{"compound": "Al4CdAs4S", "space_group": "R3m, no. 160", "method": "r2SCAN", "percent a-axis strain at 1% volumetric strain": 0.34, "percentage change in lattice constant c for a volume change of 1%": 0.31}
{"compound": "GdBiO4", "space_group": "C2/c", "method": "r2SCAN", "percent a-axis strain at 1% volumetric strain": 0.23, "relative change in lattice constant b (%) for a volume expansion of 1%": 0.44, "percentage change in lattice constant c for a volume change of 1%": 0.23}
{"compound": "Ni4CdCs5F15", "space_group": "P63/mmc, no. 194", "method": "r²SCAN+U", "percent a-axis strain at 1% volumetric strain": 0.39, "percentage change in lattice constant c for a volume change of 1%": 0.23}
{"compound": "GaMnY3S7", "space_group": "P63, no. 173", "method": "r2SCAN", "percent a-axis strain at 1% volumetric strain": 0.33, "percentage change in lattice constant c for a volume change of 1%": 0.34}
{"compound": "thortveitite-type In2Ge2O7", "space_group": "C2/m, no. 12", "method": "r2SCAN", "percent a-axis strain at 1% volumetric strain": 0.25, "relative change in lattice constant b (%) for a volume expansion of 1%": 0.49, "percentage change in lattice constant c for a volume change of 1%": 0.31}
{"compound": "wurtz-stannite GaCd2AgS4", "method": "r2SCAN", "percent a-axis strain at 1% volumetric strain": 0.36, "relative change in lattice constant b (%) for a volume expansion of 1%": 0.35, "percentage change in lattice constant c for a volume change of 1%": 0.29}
{"compound": "Mg5Se4S", "space_group": "Immm, no. 71", "method": "r2SCAN", "percent a-axis strain at 1% volumetric strain": 0.33, "relative change in lattice constant b (%) for a volume expansion of 1%": 0.33, "percentage change in lattice constant c for a volume change of 1%": 0.33}
{"compound": "IrTi3O", "space_group": "I4/mcm, no. 140", "method": "r2SCAN", "remark": "In frozen waves, with the same functional and other k-points, the mode nearest to the one at 3 cm⁻¹ lies at 26i, so that frequency is doubtful", "percent a-axis strain at 1% volumetric strain": 0.34, "percentage change in lattice constant c for a volume change of 1%": 0.32}
{"compound": "Zr5Te6", "space_group": "P-3m1", "method": "r²SCAN+rVV10", "percent a-axis strain at 1% volumetric strain": 0.34, "percentage change in lattice constant c for a volume change of 1%": 0.31}
{"compound": "scheelite-type VLuO4", "space_group": "I41/a, no. 88", "method": "r2SCAN", "percent a-axis strain at 1% volumetric strain": 0.28, "percentage change in lattice constant c for a volume change of 1%": 0.44}
{"compound": "SnIrY", "space_group": "Pnma, no. 62", "method": "r2SCAN", "percent a-axis strain at 1% volumetric strain": 0.53, "relative change in lattice constant b (%) for a volume expansion of 1%": 0.27, "percentage change in lattice constant c for a volume change of 1%": 0.20}
{"compound": "AgCrSe2", "space_group": "R3m", "method": "r2SCAN", "percent a-axis strain at 1% volumetric strain": 0.41, "percentage change in lattice constant c for a volume change of 1%": 0.17}